First-principles data

Y2PoSe2 [Immm] | r2SCAN+rVV10 | effective mass of holes in the a direction: 0.20 m₀ | effective hole mass along the crystallographic c axis: 0.52 m₀ | effective hole mass parallel to b: 1.2 m₀
C<sub>38</sub>H<sub>8</sub>F<sub>20</sub>Mo<sub>2</sub>N<sub>2</sub>O<sub>8</sub> [P-1, triclinic] | r2SCAN+rVV10 | hole mass along an axis tilted 5° from [111]: 7.5 m₀
Mn<sub>2</sub>P<sub>3</sub>O<sub>10</sub> [P-1, triclinic] | r2SCAN+U | hole mass along an axis tilted 16° from [11−1]: 3.5 m₀ | hole mass along an axis tilted 23° from [1−11]: 9.6 m₀ | hole mass along an axis tilted 16° from [1−1−1]: 27 m₀
SrAlSb<sub>2</sub> [C2/c, monoclinic] | r2SCAN+rVV10 | effective hole mass parallel to b: 0.39 m₀ | effective mass of holes in the a direction: 0.45 m₀ | hole effective mass perpendicular to the ab plane: 7.1 m₀
RbCmSe2 [R-3m] | r2SCAN+rVV10 | m* of holes parallel to the (001) plane: 0.55 m₀ | effective hole mass along the crystallographic c axis: 5.3 m₀
PrErCu2O2S2 [P4mm] | r²SCAN | m* of holes parallel to the (001) plane: 0.96 m₀ | effective hole mass along the crystallographic c axis: 4.2 m₀
PdHfF<sub>6</sub> [R-3, rhombohedral] | r²SCAN | m* of holes parallel to the (001) plane: 15 m₀ | effective hole mass along the crystallographic c axis: 15 m₀
CoPaTe<sub>2</sub> [P1, triclinic] | r2SCAN+rVV10 | hole mass along an axis tilted 3° from [01−1]: 0.39 m₀ | hole effective mass at 4° from the normal to the bc plane: 1.3 m₀ | hole mass along an axis tilted 23° from [011]: 5.0 m₀
YMgInCl<sub>6</sub> [P-31c, trigonal] | r2SCAN+rVV10 | m* of holes parallel to the (001) plane: 1.3 m₀ | effective hole mass along the crystallographic c axis: 0.70 m₀
In<sub>2</sub>SnSe<sub>4</sub> [P-42m, tetragonal] | r2SCAN+rVV10 | m* of holes parallel to the (001) plane: 0.79 m₀ | effective hole mass along the crystallographic c axis: 0.63 m₀
TlV(SeO<sub>4</sub>)<sub>2</sub> [C2/m, monoclinic] | r²SCAN | effective hole mass parallel to b: 5.8 m₀
C4H14N2O10Te2V2 [P21/c] | r2SCAN+U+rVV10 | effective hole mass along the crystallographic c axis: 2.6 m₀ | effective hole mass parallel to b: 3.6 m₀
C<sub>22</sub>H<sub>18</sub>Cr<sub>2</sub>HgO<sub>10</sub> [P-1, triclinic] | r2SCAN+rVV10 | effective hole mass at 11 degrees from the direction perpendicular to the a–c plane: 26 m₀ | effective hole mass along a direction 3° from the a axis: 31 m₀
KCaCo<sub>2</sub>Cl<sub>8</sub> [P-1, triclinic] | r2SCAN+U+rVV10 | hole mass along an axis tilted 9° from [11−1]: 2.9 m₀ | effective hole mass at 28 degrees from the direction perpendicular to the a–c plane: 6.4 m₀ | hole mass along an axis tilted 16° from [1−10]: 13 m₀
double perovskite Ca<sub>2</sub>AlTaO<sub>6</sub> | r²SCAN | effective hole mass along a direction tilted 27° from the normal to the a–b plane: 3.5 m₀ | effective hole mass along a direction 27° from the a axis: 4.0 m₀ | effective hole mass parallel to b: 4.7 m₀
caesium perchlorate (CsClO<sub>4</sub>) [Pnma, orthorhombic] | r²SCAN | effective hole mass parallel to b: 32 m₀
Y<sub>3</sub>CrSe<sub>6</sub> [Pnnm, orthorhombic] | r²SCAN | effective hole mass parallel to b: 0.29 m₀ | effective hole mass along the crystallographic c axis: 0.64 m₀ | effective mass of holes in the a direction: 2.4 m₀
CeVBr<sub>6</sub> [C2/m, monoclinic] | r2SCAN+U+rVV10 | hole mass along an axis tilted 11° from [10−1]: 1.8 m₀ | hole mass along an axis tilted 11° from [101]: 2.4 m₀ | effective hole mass parallel to b: 4.7 m₀
C3H7N2O4PS [P21/c] | r2SCAN+rVV10 | effective hole mass along the crystallographic c axis: 10 m₀ | effective hole mass parallel to b: 39 m₀
Rb2CaThSe4 [P2/m] | r2SCAN+rVV10 | hole mass along an axis tilted 19° from [101]: 0.99 m₀ | effective hole mass parallel to b: 1.2 m₀ | hole mass along an axis tilted 12° from [10−1]: 3.6 m₀
Tl<sub>2</sub>CrUCl<sub>8</sub> [P-1, triclinic] | r2SCAN+U+rVV10 | hole effective mass at 3° from the c axis: 8.4 m₀
Fr2AgCl7 [I4/mmm] | r2SCAN+rVV10 | m* of holes parallel to the (001) plane: 1.9 m₀ | effective hole mass along the crystallographic c axis: 3.2 m₀
Na<sub>3</sub>FeH<sub>7</sub> [P4<sub>2</sub>/mnm, tetragonal] | r²SCAN | m* of holes parallel to the (001) plane: 38 m₀
KCaNdCl<sub>6</sub> [P-31c, trigonal] | r2SCAN+rVV10 | m* of holes parallel to the (001) plane: 13 m₀ | effective hole mass along the crystallographic c axis: 1.8 m₀